Calculated properties

At the DFT-r2SCAN level, La4O4SeS2 (Amm2, No. 38) (temperature: 300 K) shows a lattice thermal conductivity within one 100 nm grain (a) of 4.7 W/(m K), a lattice thermal conductivity within one 100 nm grain (b) of 5.7 W/(m K) and a lattice thermal conductivity within one 100 nm grain (c) of 2.1 W/(m K).
At the DFT-r2SCAN level, MgCdSi2P4 (I-4, No. 82) (temperature: 300 K) shows a lattice thermal conductivity within one 100 nm grain (a) of 5.4 W/(m K), a lattice thermal conductivity within one 100 nm grain (b) of 5.4 W/(m K) and a lattice thermal conductivity within one 100 nm grain (c) of 4.5 W/(m K).